Computed values

formula, space group, case, method, remark, result
Hf2Ni2Al, "Cmmm, orthorhombic", -, DFT (r2SCAN), -, volume 16.1 Å³/atom
K2TlAs, P21/m, -, r2SCAN+rVV10, -, shear modulus 9.8 GPa; Young's modulus 24.9 GPa; Poisson ratio 0.27; density 4.29 g/cm³; hydrostatic bulk modulus 17.3 GPa; universal anisotropy index 1.1
BaAg2GeSeS3, "P1, triclinic", -, r2SCAN and r2SCAN+rVV10, signs depend on the cell's orientation, Pockels coefficient (r12) -0.54 pm/V; Pockels coefficient (r42) -0.42 pm/V; Pockels coefficient (r41) 0.41 pm/V; Pockels coefficient (r33) 0.36 pm/V; Pockels coefficient (r63) -0.10 pm/V; Pockels coefficient (r61) 0.04 pm/V
Pa3Cu2Si4, "C2/m, monoclinic", -, DFT (r2SCAN), -, "electrons per atom (filled shells, Pa 6d) 3.3; band centre from the Fermi level (filled shells, Pa 6d) -2.87 eV; electrons per atom (filled shells, Pa 5f) 1.6; band centre from the Fermi level (filled shells, Pa 5f) -1.03 eV; electrons per atom (filled shells, Cu 3d) 9.6; band centre from the Fermi level (filled shells, Cu 3d) -4.19 eV"
Rh2Sn3Pb, "Fmm2, orthorhombic", at 6 GPa, DFT (r2SCAN), -, lowest optical phonon at the zone centre (negative if imaginary) 88.19 cm⁻¹
LaAlN2, "P31, trigonal", -, hybrid DFT (HSE06), -, calculated least direct gap 3.31 eV; density 5.59 g/cm³
Cs2Ac2ZrSe6, C2/m, "Cr on Zr's site, in the growth that favours it most", r2SCAN+rVV10 with HSE06 band edges, -, formation energy with Fermi level in mid gap 1.11 eV
AuGaSn, F-43m, 119Sn Mössbauer spectrum, DFT (r2SCAN), -, isomer shift against CaSnO3 or SnO2 (Sn) 2.30 mm/s; quadrupole splitting (Sn) 0.00 mm/s